{"formula": "NaYbSiO4", "sg": "Pnma", "case": "at 300 K", "xc": "r²SCAN", "cubic anharmonic force as a percentage of the harmonic force at classical thermal displacements": 15, "100 × τ_4ph⁻¹/τ_total⁻¹ for heat-carrying modes": 5, "percentage contribution of tunneling to thermal conductivity": 5}
{"formula": "hexagonal Li3Sb", "sg": "P63/mmc", "case": "at 300 K", "xc": "r²SCAN", "cubic anharmonic force as a percentage of the harmonic force at classical thermal displacements": 23, "100 × τ_4ph⁻¹/τ_total⁻¹ for heat-carrying modes": 13, "percentage contribution of tunneling to thermal conductivity": 7}
{"formula": "hexagonal GST-225", "case": "at T = 300 K", "xc": "r²SCAN+rVV10", "cubic anharmonic force as a percentage of the harmonic force at classical thermal displacements": 20, "100 × τ_4ph⁻¹/τ_total⁻¹ for heat-carrying modes": 11, "percentage contribution of tunneling to thermal conductivity": 8}
{"formula": "tetragonal Cu2MnSnTe4", "sg": "I-42m", "case": "at T = 300 K", "xc": "r²SCAN+rVV10", "cubic anharmonic force as a percentage of the harmonic force at classical thermal displacements": 22, "100 × τ_4ph⁻¹/τ_total⁻¹ for heat-carrying modes": 19, "percentage contribution of tunneling to thermal conductivity": 1}
{"formula": "Sm2SiO4Te", "sg": "Pbcm", "case": "at 300 K", "xc": "r²SCAN", "cubic anharmonic force as a percentage of the harmonic force at classical thermal displacements": 14, "100 × τ_4ph⁻¹/τ_total⁻¹ for heat-carrying modes": 10, "percentage contribution of tunneling to thermal conductivity": 9}
{"formula": "monoclinic cadmium disulfate", "sg": "P21/c", "case": "at T = 300 K", "xc": "r²SCAN", "cubic anharmonic force as a percentage of the harmonic force at classical thermal displacements": 13}
{"formula": "apatite-type Ba2La3Si3O12F", "case": "at T = 600 K", "xc": "r²SCAN", "cubic anharmonic force as a percentage of the harmonic force at classical thermal displacements": 20, "100 × τ_4ph⁻¹/τ_total⁻¹ for heat-carrying modes": 13, "percentage contribution of tunneling to thermal conductivity": 35}
{"formula": "orthorhombic SrAcAl3O7", "sg": "Cmm2", "case": "at T = 300 K", "xc": "r²SCAN", "cubic anharmonic force as a percentage of the harmonic force at classical thermal displacements": 15, "100 × τ_4ph⁻¹/τ_total⁻¹ for heat-carrying modes": 9, "percentage contribution of tunneling to thermal conductivity": 13}
{"formula": "rhombohedral K4MgBr6", "sg": "R-3c", "case": "at T = 300 K", "xc": "r²SCAN+rVV10", "cubic anharmonic force as a percentage of the harmonic force at classical thermal displacements": 27, "100 × τ_4ph⁻¹/τ_total⁻¹ for heat-carrying modes": 13, "percentage contribution of tunneling to thermal conductivity": 35}
{"formula": "monoclinic Sr2SnO2Se2", "sg": "C2/m", "case": "at T = 600 K", "xc": "r²SCAN", "cubic anharmonic force as a percentage of the harmonic force at classical thermal displacements": 26, "100 × τ_4ph⁻¹/τ_total⁻¹ for heat-carrying modes": 19, "percentage contribution of tunneling to thermal conductivity": 11}
{"formula": "cubic Cd4Be3Si3O12S", "sg": "P-43n", "case": "at T = 300 K", "xc": "r²SCAN", "cubic anharmonic force as a percentage of the harmonic force at classical thermal displacements": 14, "100 × τ_4ph⁻¹/τ_total⁻¹ for heat-carrying modes": 8, "percentage contribution of tunneling to thermal conductivity": 7}
{"formula": "rhombohedral Sr3InRhO6", "sg": "R-3c", "case": "at T = 300 K", "xc": "r²SCAN", "cubic anharmonic force as a percentage of the harmonic force at classical thermal displacements": 15, "100 × τ_4ph⁻¹/τ_total⁻¹ for heat-carrying modes": 4, "percentage contribution of tunneling to thermal conductivity": 8}
{"formula": "cubic HfFeRuGe", "sg": "F-43m", "case": "at T = 300 K", "xc": "r²SCAN", "cubic anharmonic force as a percentage of the harmonic force at classical thermal displacements": 10, "100 × τ_4ph⁻¹/τ_total⁻¹ for heat-carrying modes": 5, "percentage contribution of tunneling to thermal conductivity": 1}
{"formula": "rhombohedral KNdS2", "sg": "R-3m", "case": "at T = 600 K", "xc": "r²SCAN+rVV10", "cubic anharmonic force as a percentage of the harmonic force at classical thermal displacements": 29, "100 × τ_4ph⁻¹/τ_total⁻¹ for heat-carrying modes": 14, "percentage contribution of tunneling to thermal conductivity": 5}
{"formula": "orthorhombic Ca2BiNbO6", "sg": "Cmc21", "case": "at T = 300 K", "xc": "r²SCAN", "cubic anharmonic force as a percentage of the harmonic force at classical thermal displacements": 15, "100 × τ_4ph⁻¹/τ_total⁻¹ for heat-carrying modes": 22, "percentage contribution of tunneling to thermal conductivity": 37}
{"formula": "rhombohedral Ba2CaB6O12", "sg": "R-3", "case": "at T = 300 K", "xc": "r²SCAN", "cubic anharmonic force as a percentage of the harmonic force at classical thermal displacements": 13, "100 × τ_4ph⁻¹/τ_total⁻¹ for heat-carrying modes": 23, "percentage contribution of tunneling to thermal conductivity": 15}
{"formula": "monoclinic scandium tantalate", "sg": "P21/c", "case": "at T = 600 K", "xc": "r²SCAN", "cubic anharmonic force as a percentage of the harmonic force at classical thermal displacements": 20, "100 × τ_4ph⁻¹/τ_total⁻¹ for heat-carrying modes": 15, "percentage contribution of tunneling to thermal conductivity": 17}
{"formula": "Mg2SnSiN4", "sg": "I-42m", "case": "at 600 K", "xc": "r²SCAN", "cubic anharmonic force as a percentage of the harmonic force at classical thermal displacements": 19, "100 × τ_4ph⁻¹/τ_total⁻¹ for heat-carrying modes": 4, "percentage contribution of tunneling to thermal conductivity": 1}
{"formula": "cubic MgSi23", "sg": "Pm-3n", "case": "at T = 300 K", "xc": "r²SCAN", "cubic anharmonic force as a percentage of the harmonic force at classical thermal displacements": 17, "100 × τ_4ph⁻¹/τ_total⁻¹ for heat-carrying modes": 17, "percentage contribution of tunneling to thermal conductivity": 6}
{"formula": "monoclinic Sr6Se5S", "sg": "C2/m", "case": "at T = 300 K", "xc": "r²SCAN+rVV10", "cubic anharmonic force as a percentage of the harmonic force at classical thermal displacements": 18, "100 × τ_4ph⁻¹/τ_total⁻¹ for heat-carrying modes": 11}
{"formula": "rhombohedral Sn3TeSe8", "sg": "R-3m", "case": "at T = 600 K", "xc": "r²SCAN+rVV10", "cubic anharmonic force as a percentage of the harmonic force at classical thermal displacements": 25, "100 × τ_4ph⁻¹/τ_total⁻¹ for heat-carrying modes": 9, "percentage contribution of tunneling to thermal conductivity": 12}
{"formula": "orthorhombic stannous oxide", "sg": "Pmn21", "case": "at T = 600 K", "xc": "r²SCAN+rVV10", "cubic anharmonic force as a percentage of the harmonic force at classical thermal displacements": 27, "100 × τ_4ph⁻¹/τ_total⁻¹ for heat-carrying modes": 16, "percentage contribution of tunneling to thermal conductivity": 2}
{"formula": "langasite-type BNGS", "case": "at T = 600 K", "xc": "r²SCAN", "cubic anharmonic force as a percentage of the harmonic force at classical thermal displacements": 22, "100 × τ_4ph⁻¹/τ_total⁻¹ for heat-carrying modes": 16, "percentage contribution of tunneling to thermal conductivity": 35}
{"formula": "orthorhombic Sr3VN3", "sg": "Cmcm", "case": "at T = 600 K", "xc": "r²SCAN", "cubic anharmonic force as a percentage of the harmonic force at classical thermal displacements": 22, "100 × τ_4ph⁻¹/τ_total⁻¹ for heat-carrying modes": 19, "percentage contribution of tunneling to thermal conductivity": 15}